{"compound": "CuZn2AlTe4", "space_group": "I-42m", "method": "r²SCAN", "cell volume V [Å³]": 447.7, "number of formula units Z": 2}
{"compound": "FeInO2(OH)2", "space_group": "Cc", "method": "r²SCAN", "unit cell volume [Å³]": 294.4, "number of atoms in the cell": 32}
{"compound": "Bi₂Sn₂PtSe₂", "space_group": "C2/m", "method": "r²SCAN+rVV10", "unit cell volume (Z = 2) [Å³]": 378.4}
{"compound": "K2AlH5", "space_group": "P4/mmm", "method": "SevenNet-0 (machine-learned potential)", "conventional cell volume (Z = 1) [Å³]": 123.2, "volume per atom [Å³]": 15.40}
{"compound": "TaNb3Mo4", "space_group": "Pmmm", "method": "HSE", "volume of the conventional unit cell [Å³]": 131.8, "number of formula units Z": 1}
{"compound": "WSSe", "space_group": "R3m", "method": "PBE+D3(BJ)", "cell volume V (hexagonal axes, 9 atoms) [Å³]": 167.2}
{"compound": "zincblende gallium(III) antimonide", "space_group": "F-43m", "method": "GGA-PBEsol", "conventional cell volume (8 atoms) [Å³]": 228.3}
{"compound": "Ag₅Pt", "space_group": "P4/mmm", "method": "EAM (force field)", "cell volume [Å³]": 98.62, "number of formula units Z": 1}
{"compound": "Zr3AgZn2", "space_group": "P4/mmm", "method": "r²SCAN", "remark": "doubtful: it relaxed to a cell whose proportions differ from the given one's by over 8%", "cell volume [Å³]": 113.5, "number of atoms in the cell": 6}
{"compound": "Li₄SrP₂", "space_group": "R-3m", "method": "r²SCAN+D3(BJ)", "unit cell volume (hexagonal axes, 21 atoms) [Å³]": 363.2, "volume per atom [Å³]": 17.30}
{"compound": "HfTiSi₂", "space_group": "Pmc2₁", "method": "PET-OMat-S (machine-learned potential)", "unit cell volume [Å³]": 129.1, "number of formula units Z": 2}
{"compound": "PdTaNb₂Si₄", "space_group": "Pm", "method": "GGA-PBEsol", "unit-cell volume [Å³]": 120.8, "number of atoms in the cell": 8}
{"compound": "P₂O₂Se", "space_group": "I4/mmm", "method": "BEEF-vdW", "cell volume [Å³]": 131.5, "number of atoms in the cell": 10, "volume per atom [Å³]": 13.15}
{"compound": "PbFe", "space_group": "P6/mmm", "method": "GGA-PBEsol", "unit cell volume [Å³]": 114.8, "number of formula units Z": 3}
{"compound": "Cu₃Nb", "space_group": "I4/mmm", "method": "MACE-MPA-0 (machine-learned potential)", "conventional cell volume (Z = 2) [Å³]": 108.6}
{"compound": "InNi₂CuSb", "space_group": "P3m1", "method": "mBEEF", "volume of the unit cell [Å³]": 78.08, "number of formula units Z": 1}